Computed values

1. alpha-Al₂O₃, C on the Al site adjacent to Si on the Al site: HSE06 pair binding energy (positive = bound) for (C_Al-Si_Al)⁺³ formed from C_Al⁺² + Si_Al⁺¹ -0.13 eV, pair binding energy (positive = bound) for (C_Al-Si_Al)⁺² formed from C_Al⁺¹ + Si_Al⁺¹ 0.40 eV, pair binding energy (positive = bound) for (C_Al-Si_Al)⁺¹ formed from C_Al⁰ + Si_Al⁺¹ 0.76 eV, pair binding energy (positive = bound) for (C_Al-Si_Al)⁰ formed from C_Al⁻¹ + Si_Al⁺¹ 1.06 eV
2. Ba₂HfO₄ (barium hafnium oxide) (space group I4/mmm, #139), Mn on the Hf site, under the most favorable growth conditions for the defect: r²SCAN with HSE06 band edges (remark: further charges may be stable) defect formation energy at the valence band maximum (q = -1) 3.25 eV, defect formation energy at the valence band maximum (q = -2) 6.82 eV
3. EuK₂Se₅Si (space group P2₁/c, #14): r2SCAN E_coh 3.63 eV atom⁻¹
4. SrNb₂O₆ (strontium niobium oxide) (space group C2/m, #12): r2SCAN highest polar LO phonon frequency 893 cm^-1
5. Sc2V4Fe3C3 (space group C2/c): r2SCAN volume 12.2 Å³ per atom
6. ZnS (zinc sulfide) (space group P6₃mc, #186), uniaxial strain ∥ [11̄00]: +0.5%: r²SCAN+D3(BJ)-ATM calculated bandgap energy 2.74 eV; vs experimental value: unstrained ZnS (phase not stated): band gap = 3.66 eV (direct, bulk)
7. C54H58Ge2 (space group P-1): LDA hole effective mass (harmonic mean over directions) 1.549 m₀
8. FGeLa (space group Cmcm, #63): r2SCAN La-site V_zz -3.75 ×10²¹ V/m², quadrupole asymmetry parameter for lanthanum 0.61, absolute value of eQV_zz/h at the lanthanum nucleus 18.7 MHz, highest La NQR frequency 3.84 MHz, Ge-site V_zz -8.56 ×10²¹ V/m², quadrupole asymmetry parameter for germanium 0.71
9. Ba₃MgN₂O (space group P4/mmm, #123): HSE06 frequency of the lowest Γ-point optical mode (negative values denote imaginary frequencies) 20.89 cm^-1
10. TiS₂ (titanium sulfide) (space group R3̄m, #166), p-type carriers: HSE06 + spin-orbit coupling peak τ-scaled power factor σS²/τ at room temperature under the constraint abs(S) ≥ 100 μV K⁻¹ 10 ×10¹⁰ W/(m K² s)
11. Cu₃Po₄Ta (space group P4̄3m, #215): r²SCANh formation energy per atom -0.15 eV atom⁻¹
12. Ge₂Na₂O₇Zr (space group P1̄, #2): r2SCAN avg. on-site spring constant k of Na 45 N/m, avg. on-site spring constant k of Zr 371 N/m, avg. on-site spring constant k of Ge 596 N/m, avg. on-site spring constant k of O 252 N/m
13. La-Ir compound La₂Ir (space group P4₂/mnm, #136): r2SCAN quadrupole asymmetry parameter for lanthanum 0.51
14. Li-Ni-Sn compound Li₂NiSn (space group F4̄3m, #216), (110) face, NM calculation: r2SCAN surface energy σ 0.94 J m-2
15. Ho-Ag-Sn compound Ho₃Ag₄Sn₄ (space group Immm, #71): r2SCAN volumetric mass density 9.24 g cm⁻³
16. BaGaSn2 (space group P21/m): r2SCAN (remark: metallic, and in good metals electrons carry most of the heat) K/G 2.51, longitudinal elastic wave velocity (v_l) 3.22 km/s, shear wave velocity 1.64 km/s, Debye sound velocity v_D 1.84 km/s, Debye temp. 176 K, glass limit of κ_lat 0.37 W/m·K